Simulation summary

CuCaAsN (space group P4/nmm, no. 129) / PET-OMat-S (machine-learned potential) / volume of the conventional unit cell (Z = 2): 129.1 Å³ / volume per atom: 16.13 Å³
GaAu2Ti (space group Fm-3m, no. 225) / DFT (PBEsol) / unit cell volume: 260.1 Å³ / number of formula units Z: 4
CuBa4 (space group P63/mmc, no. 194) / vdW-DF3-opt2 / cell volume (20 atoms): 978.6 Å³ / volume per atom: 48.93 Å³
SrRh2Si2 (space group I4/mmm) / r2SCAN meta-GGA / unit-cell volume (10 atoms): 179.8 Å³ / volume per atom: 17.98 Å³